DFT results

- diamond-cubic Ge [Fd-3m], Sb on Ge's site next to Sn on Ge's site: hybrid DFT (HSE06) (remark: shallow levels aren't counted) stable charge state for all Fermi levels in the gap 1 e